DFT results

PET-OMat-S (machine-learned potential) predicts that Ca₆BiSiN₂ [Fm-3m] has a volume of the conventional unit cell of 918.1 Å³ and a number of atoms in the cell of 40.

r²SCAN gives Na3BO3 [Cmcm] a volume of the conventional unit cell (28 atoms) of 332.1 Å³ and a volume per atom of 11.86 Å³.

rev-vdW-DF2 gives Ti₃Sn₄Ge₂F₂₄ [C2] a volume of the conventional unit cell (Z = 2) of 996.6 Å³ and a volume per atom of 15.10 Å³.

vdW-DF2 predicts that LaNi₂PC [Cmcm] has a volume of the conventional unit cell of 318.4 Å³ and a number of formula units Z of 4.